DFT results

Task: estimate the r²SCAN result for Ag$_3$MgSn$_2$ [No. 63].
Answer: reflectance (450 nm) 72 %, reflectance (550 nm) 75 %, reflectance (633 nm) 76 % and reflectance (650 nm) 76 %

Task: estimate the r2SCAN with HSE06 band edges result for Mo on Y's site in YAG (Y3Al5O12) [Ia-3d].
Answer: transition level above valence band (+3/+2) 0.90 eV, transition level below conduction band (+3/+2) 5.35 eV, transition level above valence band (+2/+1) 2.20 eV, transition level below conduction band (+2/+1) 4.05 eV, transition level above valence band (+1/0) 4.22 eV and transition level below conduction band (+1/0) 2.04 eV

Q: What does r2SCAN+U+rVV10 give for Cl$_8$Co$_2$CsCu [No. 148]?
A: The magnetisation is 0.16 T.

Q: What does HSE06 + spin-orbit coupling give for mobile holes (h⁺) in Hf$_2$La$_2$O$_7$ [No. 36] (remark: The holes are so heavy that they may hop rather than move in bands, which the calculation assumes)?
A: The Seebeck coefficient at 600 K (doping 1e+18 per cm³) is 799 μV/K, the Seebeck coefficient at 600 K (doping 1e+19 per cm³) is 600 μV/K, the Seebeck coefficient at 600 K (doping 1e+20 per cm³) is 403 μV/K and the Seebeck coefficient at 600 K (doping 1e+21 per cm³) is 210 μV/K.

Task: estimate the r²SCAN result for As$_2$CoRhTi$_2$ [No. 6].
Answer: mean Bader basin volume (Ti) 10.2 Å³, mean Bader basin volume (Co) 13.8 Å³, mean Bader basin volume (Rh) 18.8 Å³ and mean Bader basin volume (As) 20.2 Å³

Task: estimate the r²SCAN result for Ni2SnSb [P-6m2].
Answer: bulk modulus 128 GPa

Task: estimate the r2SCAN shifted to the HSE06 gap result for Ba$_2$Cu$_3$NaO$_6$ [No. 69].
Answer: refractive index at long wavelengths 2.11, electronic permittivity 4.46, refractive index at 589 nm 2.36, birefringence at long wavelengths 0.151, birefringence at 589 nm 0.260 and onset of direct absorption at 1 per μm 2.13 eV

Q: What does r²SCAN give for NbO$_3$Rb [No. 99]?
A: The field gradient Vzz (Rb) is -0.74 ×10²¹ V/m², the field gradient's asymmetry (Rb) is 0.00, the quadrupole coupling size (Rb) is 2.37 MHz, the highest NQR line (Rb) is 1.19 MHz, the field gradient Vzz (Nb) is 14.2 ×10²¹ V/m² and the field gradient's asymmetry (Nb) is 0.00.

Q: What does r2SCAN+rVV10 give for Pt2Bi3Te [P21]?
A: The mean Bader charge (Pt) is -0.75 e, the mean Bader charge (Bi) is 0.48 e and the mean Bader charge (Te) is 0.04 e.

Task: estimate the r2SCAN+rVV10 result for Cl$_2$F$_2$HgRb$_2$ [No. 139].
Answer: volume 24.2 Å³ per atom

Q: What does HSE06 give for Ir$_2$RhV [No. 123]?
A: The elastic Debye temperature is 520.2 K.

Task: estimate the r2SCAN+rVV10 result for beta-NaFeO2-type InLiSe$_2$.
Answer: bulk modulus 35 GPa

Q: What does r²SCAN give for N$_2$PSTi$_4$ [No. 187]?
A: The shear modulus is 135 GPa, the Young's modulus is 331 GPa, the Poisson ratio is 0.22, the density is 4.83 g/cm³, the hydrostatic bulk modulus is 200 GPa and the universal anisotropy index is 0.14.

Q: What does r²SCAN give for HfZnZr [No. 69]?
A: The absorption of a small sphere in water (400 to 700 nm) is 15 μm²/μm³ and the absorption of a small sphere in water (700 to 1350 nm) is 4.2 μm²/μm³.

Q: What does r²SCAN give for Al$_2$GeIn$_2$MgTe$_8$ [No. 8]?
A: The mean distance from the Te site to its first shell of neighbours is 2.875 Å.

Q: What does r2SCAN+rVV10 give for C$_{12}$H$_{16}$OSe$_2$ [No. 2]?
A: The electron density of states mass is 5.1 m_e, the effective density of conduction states at 300 K is 2.9e+20 per cm³, the distance to the next conduction band is 0.01 eV, the hole mass is 5.3 m_e, the hole density of states mass is 4.5 m_e and the effective density of valence states at 300 K is 2.4e+20 per cm³.

Task: estimate the r²SCAN result for Ag2Nb4O11 [R3c].
Answer: electron mass (in the ab plane) 2.8 m_e and electron mass (along c) 1.2 m_e

Q: What does HISS+SOC give for Cs$_3$RbSe$_2$ [No. 72]?
A: The theoretical band gap is 2.85 eV.

Q: What does r2SCAN + spin-orbit coupling give for mobile holes (h⁺) in AlCsMo$_2$O$_8$ [No. 164]?
A: The Seebeck coefficient at 300 K (doping 1e+18 per cm³) is 659 μV/K, the Seebeck coefficient at 300 K (doping 1e+19 per cm³) is 461 μV/K, the Seebeck coefficient at 300 K (doping 1e+20 per cm³) is 264 μV/K and the Seebeck coefficient at 300 K (doping 1e+21 per cm³) is 104 μV/K.

Q: What does r2SCAN+U give for Fe(SO4)2 [P1]?
A: The mean Bader basin volume (Fe) is 7.5 Å³, the mean Bader basin volume (S) is 3.5 Å³ and the mean Bader basin volume (O) is 15.6 Å³.

Task: estimate the LC-ωPBE result for strontiofluorite (F$_2$Sr) (using the r²SCAN-relaxed structure).
Answer: theoretical band gap 14.61 eV

Task: estimate the HSE06 result for the (Cu$_{Zn}$–F$_{O}$) defect complex in zincite (OZn) (remark: shallow levels aren't counted).
Answer: highest stable charge 1 e and lowest stable charge 0 e

Q: What does GGA-PBEsol give for ScCoB2 [Amm2]?
A: The bulk modulus is 147 GPa.

Q: What does r²SCAN give for FePS [No. 10]?
A: The resistivity times mean free path along worst axis is 403 ×10⁻¹⁶ Ω m² and the spin polarisation of current is 73 %.